Na2CdZn3AlGaS8 in P1 | DFT-HSE06 | volume of the unit cell 356.0 Å³ | number of atoms in the cell 16
orthorhombic PtNiGeSi in Pmn2_1 | DFT (LDA) | volume of the unit cell (8 atoms) 110.9 Å³
rhombohedral InGaMgO4 in R3m | MACE-MPA-0 (machine-learned potential) | volume of the unit cell (hexagonal axes) 253.6 Å³ | number of atoms in the cell 21
hexagonal LuHBr2 in P6_3/mmc | vdW-DF-C09 | volume of the unit cell (Z = 2) 161.8 Å³